When Mg2CrGa3 [Cmcm] is calculated with DFT (r2SCAN), the logarithmic derivative of the magnetic moment with respect to volume is 1.01 and the bulk modulus is 68.9 GPa.
We ran DFT (r2SCAN) on Ta4AuC2P [P-6m2, #187] and found that its G-modulus is 123 GPa, its Young's modulus of elasticity is 316 GPa, its Poisson's coefficient ν is 0.28, its density ρ is 14.3 g/cm³, its bulk modulus is 240 GPa and its elastic anisotropy (universal index) is 0.02.
When Ba7Pd2In2 [Cmmm, #65] is calculated with DFT (r2SCAN), the width of the hyperbolic frequency range is 0.00 eV and the mean ε2 over 800–2500 nm (interband only, no Drude term) is 21.
We ran rev-vdW-DF2 on a neutral Mg vacancy in MgZrPdAg [F-43m] (32-atom cell, from the pure elements) (remark: doubtful: it includes the strain energy of another functional's geometry) and found that its energy of formation is 2.4 eV.
We ran hybrid DFT (HSE06) on PaNS [P4/nmm, #129] and found that its calculated band gap is 0.7 eV.
We ran DFT (r2SCAN) on Sc2BC2 [I4/mmm, #139] and found that its principal EFG component V_zz at the Sc site is 3.82 ×10²¹ V/m², its EFG asymmetry (Sc) is 0.00, its abs(C_Q) for Sc is 20.3 MHz, its frequency of the uppermost Sc NQR line is 4.35 MHz, its principal EFG component V_zz at the B site is -2.81 ×10²¹ V/m² and its EFG asymmetry (B) is 0.00.
When LaCo3Sn2 [P63/mmc] is calculated with DFT (r2SCAN), the density of states at the Fermi level with spin-orbit coupling is 0.76 per eV per atom.
When positive charge carriers (holes) in Mg3V2O8 [R-3m, #166] is calculated with r2SCAN + spin-orbit coupling, the 600 K Seebeck coefficient when doped to 1e+18 carriers per cubic centimeter is 824 uV/K, the 600 K Seebeck coefficient when doped to 1e+19 carriers per cubic centimeter is 625 uV/K, the 600 K Seebeck coefficient when doped to 1e+20 carriers per cubic centimeter is 427 uV/K and the 600 K Seebeck coefficient when doped to 1e+21 carriers per cubic centimeter is 229 uV/K.
When Zr4Ti3 [P6_3/m, #176] is calculated with DFT (r2SCAN), the interband contribution to ε_2 at 0.5 eV is 79, the interband contribution to ε_2 at 0.75 eV is 69, the interband contribution to ε_2 at 1 eV is 55, the interband contribution to ε_2 at 1.25 eV is 45, the interband contribution to ε_2 at 1.5 eV is 34 and the interband contribution to ε_2 at 2 eV is 28.
When La3Au2O [C2/c, #15] is calculated with DFT (r2SCAN), the volume-normalized absorption cross section of a small nanosphere in water (400–700 nm) is 32 μm²/μm³ and the volume-normalized absorption cross section of a small nanosphere in water (700–1350 nm) is 7.7 μm²/μm³.
We ran DFT (r2SCAN) on ordered AgGa0.5Al0.5O2 [P-3m1, #164] and found that its ΔE_f is -1.8 eV/atom.
When NaBSiS4 [I-4, #82] is calculated with SevenNet-l3i5 (machine-learned potential), the frequency of the lowest Γ-point optical mode (negative values denote imaginary frequencies) is 91.15 cm-1.
We ran DFT (r2SCAN) on Zn5Ga12Al2 [C2/m, #12] and found that its occupation n_3d per Zn atom is 9.9, its occupied Zn 3d band centre relative to E_F is -7.82 eV, its occupation n_4s per Ga atom is 1.3, its occupied Ga 4s band centre relative to E_F is -6.01 eV, its occupation n_4p per Ga atom is 2.2 and its occupied Ga 4p band centre relative to E_F is -3.71 eV.
We ran DFT (r2SCAN) on ScCrAs2 [R-3m, #166] and found that its μ_Sc is -0.05 μ_B, its μ_Cr is 2.96 μ_B and its μ_As is -0.09 μ_B.
We ran r2SCAN+rVV10 on amorphous Si23As17Te60 (remark: a learned potential made the glass) and found that its harmonic c_V at 500 K is 0.254 J/(g K) and its harmonic c_V at 600 K is 0.256 J/(g K).
When LuCu [Cmcm] is calculated with r2SCAN+rVV10, the ΔE_f is -0.3 eV/atom.
We ran DFT (r2SCAN) on Sc3YO [Pm-3m] (at 0.5 GPa) and found that its volume is 20 Å^3/atom.
When SnF4 [C2/c] is calculated with r2SCAN+D3(BJ), the calculated minimum direct energy gap is 4.168 eV.
We ran DFT (r2SCAN) on CeAgVO5 [C2/c, #15] and found that its ΔE_hull is 61 meV atom⁻¹, its cohesive energy (E_coh) is 5.71 eV/atom and its density ρ is 4.73 g/cm³.
When LiTlPuCl6 [P-31c, #163] is calculated with r2SCAN+U, the net spin moment is 0.4 μ_B/atom.
Experimentally, V2O5 (Pmmn) has an electronic permittivity of 4. When V2O5 [Cmcm] is calculated with r2SCAN+rVV10 and r2SCAN, the phonon frequency ω of the mode with the highest Raman intensity is 138 cm-1, the percent of the area under the Raman spectrum due to the strongest band is 30, the scattering efficiency of the strongest Raman-active phonon is 1400 ×10⁻⁹ per cm per sr, the Raman efficiency (total) is 4500 ×10⁻⁹ per cm per sr and the average electronic dielectric constant is 4.33.
We ran DFT (r2SCAN) on AcIrAsO [P4/nmm, #129] and found that its width of the hyperbolic frequency range is 0.47 eV and its mean ε2 over 800–2500 nm (interband only, no Drude term) is 5.2.
We ran r2SCAN+U on Ca2NbVO6 [P21/c] and found that its stiffness coefficient c11 is 282 GPa, its stiffness coefficient c12 is 135 GPa, its stiffness coefficient c13 is 103 GPa, its stiffness coefficient c22 is 300 GPa, its stiffness coefficient c23 is 103 GPa and its stiffness coefficient c33 is 333 GPa.
In experiments on unstrained Si (Fd-3m), the highest zone-centre phonon is 520 cm⁻¹ (Raman scattering). We ran DFT-LDA on open-framework Si (Si24) [Cmcm, #63] ((010) in-plane biaxial strain of +1%) (remark: without LO-TO splitting) and found that its highest Γ-point phonon frequency is 524 cm-1.